First-principles data

MoPd4Au (space group Pmmm) was studied in DFT (r2SCAN), where its field gradient Vzz (Mo) equals 4.12 ×10²¹ V/m², its quadrupole coupling size (Mo) equals 2.19 MHz and its highest NQR line (Mo) equals 0.658 MHz.
Within DFT (r2SCAN), Ba3Pb(BO3)3 (space group R-3) is found to have a field gradient Vzz (Ba) of 11.6 ×10²¹ V/m², a field gradient's asymmetry (Ba) of 0.84, a quadrupole coupling size (Ba) of 66.1 MHz, a highest NQR line (Ba) of 36.7 MHz, a field gradient Vzz (B) of 2.59 ×10²¹ V/m² and a field gradient's asymmetry (B) of 0.36.
NaH2As3O9 (space group P-1) was studied in DFT (r2SCAN), where its field gradient Vzz (Na) equals -0.84 ×10²¹ V/m², its field gradient's asymmetry (Na) equals 0.66, its quadrupole coupling size (Na) equals 2.10 MHz and its highest NQR line (Na) equals 1.12 MHz.
ZrTi2Ge (space group Cmcm) was studied in DFT (r2SCAN), where its field gradient Vzz (Zr) equals -6.47 ×10²¹ V/m², its field gradient's asymmetry (Zr) equals 0.46, its quadrupole coupling size (Zr) equals 27.5 MHz, its highest NQR line (Zr) equals 7.95 MHz, its field gradient Vzz (Ti) equals 1.67 ×10²¹ V/m² and its field gradient's asymmetry (Ti) equals 0.41.